Computed values

| Compound | Space group | Case | Theory | Remark | Energy referenced to the solution from a ferromagnetic initial guess [meV per Mn atom] |
|---|---|---|---|---|---|
| Pt2PdMn3 | P3m1, #156 | no spin | rev-vdW-DF2 | doubtful: it includes the strain energy of another functional's geometry | 65.57 |